Calculated properties

DFT-r2SCAN run on At1 La3 O4 (P4/mmm, tetragonal) finished: electron mass (in the ab plane) = 1.3 m_e, electron mass (along c) = 1.3 m_e
DFT-r2SCAN run on barite-type barium tetrafluoroberyllate finished: electron mass (along b) = 0.47 m_e, electron mass (along a) = 0.59 m_e, electron mass (along c) = 0.62 m_e